Calculated properties

Calculations on KNO [#12] with HSE06 yield a calculated band gap E_g of 3.87 eV. Calculations on KBeVTe3 [#11] with r2SCAN+rVV10 yield a m_h* along [101] of 0.17 m0, a hole effective mass along [010] of 1.0 m0 and a m_h* at 2° from [10−1] of 16 m0. Calculations on SrIn4 [I4/mmm] with optB88-vdW yield an electronic density of states near the Fermi level (within about 0.2 eV) of 0.291 states/eV per atom. Calculations on Ir3Au2In8 [#65] with r2SCAN yield a cell volume per atom of 20.8 Å^3/atom. Calculations on C6H8FeN4O3 [P-1] with r2SCAN+rVV10 shifted to the HSE06 gap yield a static index of refraction (electronic only) of 1.97, an ε_∞ of 3.88, a refractive index at 589 nm of 2.08, a birefringence in the long-wavelength limit of 0.506, a Δn at 589 nm of 0.639 and an Abbe no. of 11. With HSE06, we obtain for SrAgScSe2S [#63] a calculated minimum direct energy gap of 2.24 eV and a calculated energy gap including spin-orbit interaction of 1.87 eV. Calculations on Pb4FeSb6S14 [#14] with r2SCANh yield a calculated band gap E_g of 1.63 eV. Calculations on the (10-11) facet of Sr3Nb2O8 [#148] with r2SCAN+rVV10 (remark: perhaps lowered by a distortion) yield a surface energy σ of 0.81 J/m². With r2SCAN, we obtain for Ag3Ga2Al [#59] an Al 3p orbital occupancy per atom of 2.2 and an occupied Al 3p band center relative to the Fermi level of -4.26 eV. Calculations on Zr5VFe4 [#123] with r2SCAN yield a magnetization of 0.00 T and a spin polarization P at the Fermi energy of -16 %. Calculations on a substitutional aluminum impurity at the zinc site (Al_{Zn}) in Zn2Si2SbAs3 [#5] with HSE06 yield a (+/0) level relative to the valence band maximum of 1.37 eV and a (+/0) level's depth below the conduction band minimum of 0.01 eV. With r2SCAN+U+rVV10, we obtain for NaTl2MnCl6 [#87] a valence-band effective DOS at 300 K of 8.5e+19 per cm³, an E(VB) − E(VB−1) in the spin channel of the valence-band maximum of 0.00 eV and an energy offset to the valence-band maximum of the other spin channel of 0.04 eV.